Calculated properties

- Cd4HgSeTe4 in I-4: Stillinger-Weber (force field) (remark: without LO-TO splitting) highest Γ-point phonon frequency 229 cm⁻¹
- matlockite-type neodymium oxychloride: r²SCAN (remark: without LO-TO splitting) highest Γ-point phonon frequency 486 cm⁻¹
- Pb2AlNbO6 in Fm-3m: GGA-PBEsol (remark: without LO-TO splitting) highest Γ-point phonon frequency 808 cm⁻¹
- CuSnBi in P63mc: GGA-PBEsol (remark: without LO-TO splitting) highest Γ-point phonon frequency 173 cm⁻¹
- TbScGe in I4/mmm: r²SCAN (remark: without LO-TO splitting) highest Γ-point phonon frequency 256 cm⁻¹
- NaZnPO4 (sodium zinc phosphate) in P21/c: r²SCAN (remark: without LO-TO splitting) highest Γ-point phonon frequency 1150 cm⁻¹
- Sr2RuN2 in I4/mmm: GGA-PBEsol (remark: without LO-TO splitting) highest Γ-point phonon frequency 815 cm⁻¹
- MnP-type PtGe in Pnma, +3% biaxial strain in the (001) plane: HSE (remark: without LO-TO splitting) highest Γ-point phonon frequency 248 cm⁻¹
- Tl2MgFCl3 in Immm: CHGNet 0.3.0 (machine-learned potential) (remark: without LO-TO splitting) highest Γ-point phonon frequency 437 cm⁻¹
- WMo4 in C2/m: EAM (force field) (remark: without LO-TO splitting) highest Γ-point phonon frequency 274 cm⁻¹
- ZrPdSn in F-43m, -1% biaxial strain in the (111) plane: GGA-PBEsol (remark: without LO-TO splitting) highest Γ-point phonon frequency 207 cm⁻¹
- MgNb2Ni3 in P4/mmm, using the MgNb2Ir3 cell parameters: HISS (remark: without LO-TO splitting) highest Γ-point phonon frequency 197 cm⁻¹
- weberite-type Ag2MgCrF7 in Imma: r²SCAN+U (remark: has imaginary modes; without LO-TO splitting) highest Γ-point phonon frequency 578 cm⁻¹
- Hf4P in Pm-3m: DFT-LDA (remark: without LO-TO splitting) highest Γ-point phonon frequency 519 cm⁻¹
- NaSrGaF6 in P312: r²SCAN (remark: without LO-TO splitting) highest Γ-point phonon frequency 537 cm⁻¹
- CsNaSe in P-6m2: PET-OMAD-S (machine-learned potential) (remark: without LO-TO splitting) highest Γ-point phonon frequency 205 cm⁻¹